CeAu2Br6 (C2/c); r2SCAN+rVV10; magnetization M: 0.00 μB/atom
BaNiSn<sub>3</sub> (I4mm, no. 107), (001) in-plane biaxial strain of +1%; HSE06; V/N: 25.7 Å^3/atom
Ti<sub>2</sub>Pd<sub>3</sub> (Cmcm, no. 63); r2SCAN; mean atoms-in-molecules (AIM) basin volume for Ti: 10.0 Å3; mean atoms-in-molecules (AIM) basin volume for Pd: 19.0 Å3
NbW<sub>3</sub>S<sub>3</sub>Se<sub>5</sub> (P3m1, no. 156), external pressure of 3 GPa; r2SCAN+D3(BJ); relative volume change: -5.048 %
MgGa<sub>2</sub>O<sub>3</sub>Se (P1, no. 1); LDA; effective mass of electrons: 0.24 m₀
ScAl<sub>3</sub>N<sub>4</sub> (Cm, no. 8), N-site Si; r2SCAN, against HSE06's band edges; defect-related photoluminescence (PL) peak energy: 2.11 eV; classical capture barrier: 1.82 eV
wurtzite gallium nitride (P6<sub>3</sub>mc, no. 186), Al–Be complex (Al<sub>Ga</sub>–Be<sub>i</sub>); HSE06; total spin moment for q = +2: 0 μ_B
EuPdGe (P2<sub>1</sub>/c, no. 14); r2SCAN; average Eu Bader charge: 1.33 e; average Pd Bader charge: -0.85 e; average Ge Bader charge: -0.49 e
Sr<sub>3</sub>Th<sub>2</sub>HfP<sub>6</sub> (C2/m, no. 12); r2SCAN+rVV10; theoretical direct gap E<sub>g</sub>,dir with spin-orbit coupling included: 0.64 eV
body-centered cubic tungsten; r2SCAN; formation energy per atom: 0.00 eV/atom
SrZrN<sub>2</sub> (R-3m, no. 166); strained cells' stresses (r2SCAN); longitudinal elastic constant supplied to AMSET: 318 GPa
Ca<sub>2</sub>MgCu<sub>4</sub>Ga<sub>3</sub> (P-4m2, no. 115); r2SCAN; ε<sub>2</sub>^inter(0.5 eV): 110; ε<sub>2</sub>^inter(0.75 eV): 38; ε<sub>2</sub>^inter(1 eV): 24; ε<sub>2</sub>^inter(1.25 eV): 22; ε<sub>2</sub>^inter(1.5 eV): 22; ε<sub>2</sub>^inter(2 eV): 9.4
HfZr2STe5 (Cm), +1% biaxial strain in the (001) plane; r2SCAN+D3(BJ); density of electronic states g(E) within roughly 0.2 eV on either side of the Fermi level: 0.161 states/eV per atom; total energy per atom referenced to zero strain: 0.823 meV/atom; average of the two in-plane principal stresses (tension taken as positive): 0.499 GPa
Ca<sub>5</sub>PdAu<sub>2</sub> (Pbam, no. 55); r2SCAN; absorption cross section per particle volume (C<sub>abs</sub>/V) for a small sphere immersed in water, 400 to 700 nm: 49 μm²/μm³; absorption cross section per particle volume (C<sub>abs</sub>/V) for a small sphere immersed in water, 700 to 1350 nm: 5.4 μm²/μm³
IrSn<sub>2</sub> (Fm-3m, no. 225); rev-vdW-DF2; a-axis length: 6.402 Å [experiment: a = 6.34 Å (cF12)]
Be<sub>4</sub>MnO<sub>5</sub> (R3m, no. 160); r2SCAN+U; crystal density: 3.64 g/cm³; energy above the lowest-energy combination of other phases: 115 meV/atom
TiGeO<sub>4</sub> (Cmmm, no. 65), external pressure of 10 GPa; HSE06; theoretical lowest direct bandgap: 2.970 eV
YNi<sub>6</sub>Ge<sub>4</sub> (P-6m2, no. 187); r2SCAN; unscreened plasma frequency: 3.1 eV; square root of the mean-square Fermi velocity: 0.29 ×10⁶ m/s; ω<sub>log</sub>: 16 meV; Allen–Dynes root-mean-square phonon frequency ω<sub>2</sub>: 20 meV; electron-phonon coupling constant λ times mean square phonon energy: 130 meV²; phonon energy ħω where cumulative λ(ω) reaches λ/2: 18 meV
CoFe3V2O10 (C2); r2SCAN+U; crystal density: 4.16 g/cm³; energy above the lowest-energy combination of other phases: 43 meV/atom
NaTlCdTe2 (C2/m); r2SCAN+rVV10; average Na Bader charge: 0.83 e; average Tl Bader charge: 0.44 e; average Cd Bader charge: 0.57 e; average Te Bader charge: -0.92 e
Y<sub>2</sub>MgSe (R-3m, no. 166); r2SCAN+rVV10; Y 4d PDOS at E<sub>F</sub> (states/eV/Y atom): 1.04; Se 4p PDOS at E<sub>F</sub> (states/eV/Se atom): 0.11
Cs2HgTl2Te2 (C2/m); r2SCAN+rVV10 shifted to the HSE06 gap; theoretical absorption edge offset above E<sub>g</sub>: 0.51 eV; direct absorption onset at α = 10 μm⁻¹: 1.96 eV
Ta<sub>3</sub>Sb(PO<sub>4</sub>)<sub>6</sub> (R3, no. 146), at T = 300 K; r2SCAN; 50% thermal conductivity accumulation frequency at 100 nm grain size: 41 cm⁻¹
germanium dioxide (GeO<sub>2</sub>) (C2, no. 5), mobile electrons; r2SCAN with spin–orbit coupling; maximum power factor divided by relaxation time at room temperature: 2.9 ×10¹⁰ W/(m K² s); maximum power factor divided by relaxation time at 600 K: 8.0 ×10¹⁰ W/(m K² s); maximum power factor divided by relaxation time at 900 K: 14 ×10¹⁰ W/(m K² s)
MgMnAl (Pmmm, no. 47); HSE06; theoretical electronic band gap: 0.00 eV
CoGeTeO6 (P-31c); r2SCAN+U and HSE06; static relative permittivity: 10.2
V<sub>2</sub>PdHgS<sub>4</sub> (P312, no. 149); r2SCAN; density of electronic states g(E) within roughly 0.4 eV on either side of the Fermi level: 0.428 states/eV per atom
La<sub>2</sub>Au<sub>4</sub>InAl<sub>3</sub> (P-4m2, no. 115); r2SCAN; bulk resistivity times mean free path along the axis where the product is largest: 22.0 ×10⁻¹⁶ Ω m²
Hf<sub>4</sub>FeZn (P4/mmm, no. 123); PBEsol; frequency of the lowest Γ-point optical mode (negative values denote imaginary frequencies): 56.91 cm⁻¹
Zn<sub>13</sub>In (Fm-3c, no. 226); r2SCAN; DOS at the Fermi level: 0.18 per eV per atom
ScMgAu<sub>4</sub>Zn<sub>2</sub> (R-3m, no. 166); r2SCAN; shear modulus μ: 23.6 GPa; Young's modulus (Y): 66.4 GPa; ν: 0.40; crystal density: 12.1 g/cm³; bulk modulus under hydrostatic loading: 115 GPa; universal anisotropic index: 3.4
Bi14O20(SO4) (Cm); r2SCAN; hole eff. mass (13° from bc-plane normal): 8.6 m₀; b-axis hole effective mass: 12 m₀; hole effective mass m<sub>h</sub>* at 13° from [001]: 17 m₀